We ran PBEsol, quasi-harmonic to first order, at constant pressure on CaBe2Ge2-type PrIr2Si2 and found that its isobaric heat capacity C_p at 300 K (PBEsol) is 116.5 J/(mol K).